r2SCAN linear response predicts that KLaRu2O6 (Imm2) (transition: Curie) has a Curie-Weiss temperature from linear response of 728 K, a magnon bandwidth from linear-response theory of 418 meV and a linear-response spin-wave stiffness constant of 477 meV Å².